Simulation summary

- Sr2La2MgTi3O12 (space group #1): r2SCAN lattice thermal conductivity along a at 300 K by the Boltzmann equation in r2SCAN 2.58 W/(m K), lattice thermal conductivity along b at 300 K by the Boltzmann equation in r2SCAN 2.48 W/(m K), lattice thermal conductivity along c at 300 K by the Boltzmann equation in r2SCAN 2.19 W/(m K), free path beyond which half of the heat is carried at 300 K by the Boltzmann equation in r2SCAN 5.7 nm, mean lattice thermal conductivity with one isotope of each element at 300 K by the Boltzmann equation in r2SCAN 2.42 W/(m K), share of the heat-carrying phonons' scattering that is by four-phonon collisions at 300 K by the Boltzmann equation in r2SCAN 11.7 %
- CsAu(NH3) (space group #15): r2SCAN+SOC (remark: The undoped crystal's own electrons and holes change the coefficient by 10 μV/K or more up to 10¹⁸ per cm³ at 900 K, and the second set's often at heavier doping and lower temperature too. Those values hang on the gap, and on giving electrons and holes the same relaxation time. r2SCAN usually makes a gap too narrow. HSE06 gives these bands a gap of 1.08 eV) undoped Seebeck coefficient with scattering by density of states (600 K) 63 μV/K, undoped Seebeck coefficient with scattering by density of states (900 K) 41 μV/K
- Ca2Pd3P3 (space group #71): r2SCAN resistivity times mean free path along worst axis 74.1 ×10⁻¹⁶ Ω m²
- WRuSi2 (space group #187): BEEF-vdW lowest optical phonon at the zone centre (negative if imaginary) 155.2 cm⁻¹
- Sr3H5Cl (space group Cmcm): r2SCAN energy above hull 32 meV/atom, cohesive energy 3.06 eV/atom, density 3.29 g/cm³
- LiTlUBr6 (space group #163): r2SCAN+U effective density of valence states at 300 K 2.4e+19 per cm³, distance to the next valence band of its spin 0.00 eV, distance to the valence top of the other spin 0.41 eV
- ordered Hf0.5Ti0.5B2 (space group #191): PBEsol+SOC highest phonon energy 110 meV
- chalcopyrite AgAlTe2, Ti_Ag, site fraction 1/8: PBEsol+DMFT largest lasting moment of a d shell in the paramagnet 2.719 μB, largest instantaneous moment of a d shell 2.849 μB
- SrCa2WN4 (space group #61), evaluated at temperature T = 600 K: r2SCAN lattice thermal conductivity 1.3 W/(m K), isotopically pure lattice thermal conductivity 1.3 W/(m K), lattice thermal conductivity in 100 nm grains 1.2 W/(m K), lattice thermal diffusivity 0.57 mm²/s, isochoric heat capacity 2.31 MJ/(m³ K), heat capacity weighted anharmonic linewidth percent of frequency 5.7
- Zn3WN4 (space group #31): r2SCAN, from the elastic constants longitudinal sound speed of a polycrystal 5.81 km/s, shear sound speed of a polycrystal 2.99 km/s, Debye temperature from the elastic constants 433 K
- Nb6Cr (space group #12), uniaxial strain ε = +0.5% along [100]: r2SCAN lattice constant a 10.29 Å, lattice constant b 3.232 Å, lattice constant c 7.287 Å, density 8.452 g/cm³, mean distance to the nearest neighbour 2.735 Å, shortest distance from Nb to its first shell of neighbours 2.707 Å
- LaCrS3 (space group #62): HISS largest spin moment on one atom 3.002 μB
- Cmc21 Al4CO4(110) on R-3c Al2O3(01-12): r2SCAN+rVV10 work of separation 1.65 J/m², shortest distance across 1.81 Å, interface dipole 0.635 eV
- ordered TaPtIn0.5Ga0.5 (space group #115), temperature: 300: HSE06 lattice thermal conductivity in its best direction at 300 K by the Boltzmann equation in HSE06 18.66 W/(m K), mean lattice thermal conductivity with one isotope of each element at 300 K by the Boltzmann equation in HSE06 18.25 W/(m K), share of the heat-carrying phonons' scattering that is by four-phonon collisions at 300 K by the Boltzmann equation in HSE06 4.4 %, free path beyond which half of the heat is carried at 300 K by the Boltzmann equation in HSE06 69.2 nm, lattice thermal conductivity along a at 300 K by the Boltzmann equation in HSE06 18.66 W/(m K), lattice thermal conductivity along b at 300 K by the Boltzmann equation in HSE06 18.66 W/(m K)
- tetragonal BaMoO4: HSE06+BSE binding energy of the lowest direct exciton 2.054 eV, energy of the lowest bright exciton 3.974 eV, refractive index at 589 nm with excitons 1.939
- YSF (space group #194), n-type carriers: r2SCAN+SOC highest power factor over relaxation time (300 K) 13 ×10¹⁰ W/(m K² s), highest power factor over relaxation time (600 K) 36 ×10¹⁰ W/(m K² s), highest power factor over relaxation time (900 K) 61 ×10¹⁰ W/(m K² s)